Calculated properties

* Zn2InPN4 in Pmn21: DFT-r2SCAN (remark: signs depend on the cell's orientation) NLO coefficient d33 7.86 pm/V, NLO coefficient d31 -4.43 pm/V, NLO coefficient d32 -1.20 pm/V
* monoclinic Bi10O24Se3 in C2: DFT-r2SCAN (remark: signs depend on the cell's orientation) NLO coefficient d23 1.53 pm/V, NLO coefficient d22 0.60 pm/V, NLO coefficient d16 -0.49 pm/V, NLO coefficient d14 0.25 pm/V
* triclinic Ag2CuO4P in P1: DFT-r2SCAN (remark: signs depend on the cell's orientation) NLO coefficient d22 76.2 pm/V, NLO coefficient d11 -36.2 pm/V, NLO coefficient d23 33.5 pm/V, NLO coefficient d16 31.1 pm/V, NLO coefficient d31 -19.9 pm/V, NLO coefficient d33 -19.5 pm/V
* orthorhombic Ca2P2Zn in Cmc21: DFT-r2SCAN (remark: signs depend on the cell's orientation) NLO coefficient d33 -13.3 pm/V, NLO coefficient d32 -5.53 pm/V, NLO coefficient d31 3.65 pm/V
* rhombohedral ordered GeSe0.5S0.5 in R3m: DFT-r2SCAN (remark: signs depend on the cell's orientation) NLO coefficient d33 -88.7 pm/V, NLO coefficient d22 32.0 pm/V, NLO coefficient d31 -5.84 pm/V
* BaSi4O9 in P-6c2: DFT-r2SCAN (remark: signs depend on the cell's orientation) NLO coefficient d22 0.34 pm/V
* low-cristobalite GaO4P: DFT-r2SCAN (remark: signs depend on the cell's orientation) NLO coefficient d14 -0.68 pm/V
* orthorhombic Bi2O5Sr2 in Ima2: DFT-r2SCAN (remark: signs depend on the cell's orientation) NLO coefficient d31 -4.01 pm/V, NLO coefficient d32 -1.52 pm/V, NLO coefficient d33 0.37 pm/V